Computed values

Within GGA-PBEsol, Ca3Y2LuRh6 (Cmmm) is found to have a longitudinal speed of sound in a polycrystal of 4.323 km/s, a transverse speed of sound in a polycrystal of 2.262 km/s and an elastic Debye temperature of 282.0 K.
Ni5Al (Pmmn) was studied in r2SCAN meta-GGA, where its longitudinal speed of sound in a polycrystal equals 6.343 km/s, its transverse speed of sound in a polycrystal equals 3.395 km/s and its elastic Debye temperature equals 510.4 K.
Within MACE-MPA-0 (machine-learned potential), TiRuFeGe (F-43m) is found to have a longitudinal speed of sound in a polycrystal of 6.845 km/s, a transverse speed of sound in a polycrystal of 3.564 km/s and an elastic Debye temperature of 503.5 K.
Within PET-OMat-S (machine-learned potential), YAgSn (F-43m) is found to have a longitudinal speed of sound in a polycrystal of 4.036 km/s, a transverse speed of sound in a polycrystal of 2.177 km/s and an elastic Debye temperature of 245.5 K.
MnSnF6 (Fm-3m) was studied in PET-OMat-S (machine-learned potential) (remark: not the ground state), where its longitudinal speed of sound in a polycrystal equals 5.561 km/s, its transverse speed of sound in a polycrystal equals 2.848 km/s and its elastic Debye temperature equals 365.4 K.
Be2ZnCd3Te6 (P1) was studied in HISS, where its longitudinal speed of sound in a polycrystal equals 3.810 km/s, its transverse speed of sound in a polycrystal equals 2.071 km/s and its elastic Debye temperature equals 224.0 K.
Within PET-OMAD-S+D3(BJ) (machine-learned potential), InGa2AlAsSb3 (Cm) is found to have a longitudinal speed of sound in a polycrystal of 4.072 km/s, a transverse speed of sound in a polycrystal of 2.188 km/s and an elastic Debye temperature of 240.8 K.
Gd2MnFe2 (Immm) was studied in GGA-PBEsol, where its longitudinal speed of sound in a polycrystal equals 4.041 km/s, its transverse speed of sound in a polycrystal equals 1.901 km/s and its elastic Debye temperature equals 247.8 K.
Within GGA-PBEsol, Ca3Ag2Ga (Cmmm) is found to have a longitudinal speed of sound in a polycrystal of 3.968 km/s, a transverse speed of sound in a polycrystal of 2.216 km/s and an elastic Debye temperature of 255.0 K.
GdPdZn2Al (Imm2) was studied in r2SCAN meta-GGA, where its longitudinal speed of sound in a polycrystal equals 4.103 km/s, its transverse speed of sound in a polycrystal equals 1.841 km/s and its elastic Debye temperature equals 234.0 K.
L12 AgCu3 (Pm-3m) (on the lattice of PdCu3) was studied in GGA-PBEsol, where its longitudinal speed of sound in a polycrystal equals 5.131 km/s, its transverse speed of sound in a polycrystal equals 2.433 km/s and its elastic Debye temperature equals 354.0 K.
Within GGA-PBEsol, BaPbMo2O8 (I-4) is found to have a longitudinal speed of sound in a polycrystal of 4.059 km/s, a transverse speed of sound in a polycrystal of 1.920 km/s and an elastic Debye temperature of 257.9 K.
Within SevenNet-l3i5 (machine-learned potential), SnSiO4 (F-43m) is found to have a longitudinal speed of sound in a polycrystal of 7.022 km/s, a transverse speed of sound in a polycrystal of 2.864 km/s and an elastic Debye temperature of 340.6 K.
RbKS (F-43m) was studied in PET-MAD-S 1.6 (machine-learned potential), where its longitudinal speed of sound in a polycrystal equals 3.522 km/s, its transverse speed of sound in a polycrystal equals 1.839 km/s and its elastic Debye temperature equals 184.9 K.
Within GGA-PBEsol, La4Te2Se2H3F (Cm) is found to have a longitudinal speed of sound in a polycrystal of 4.588 km/s, a transverse speed of sound in a polycrystal of 2.686 km/s and an elastic Debye temperature of 321.8 K.
Within r2SCAN meta-GGA, PbCd5Te2S4 (P1) is found to have a longitudinal speed of sound in a polycrystal of 3.163 km/s, a transverse speed of sound in a polycrystal of 1.364 km/s and an elastic Debye temperature of 148.3 K.